Simulation summary

We ran r2SCAN on scandium arsenide in P6$_3$/mmc and found that its reflectance at 450 nm is 40 %, its reflectance at 550 nm is 40 %, its reflectance at 633 nm is 39 % and its reflectance at 650 nm is 39 %.
We ran r2SCAN on RuGdC$_2$ in Cmcm and found that its modulus of rigidity is 96.2 GPa, its E is 244 GPa, its Poisson coefficient is 0.27, its density ρ is 8.89 g/cm³, its hydrostatic bulk modulus is 171 GPa and its universal anisotropy index A^U is 1.0.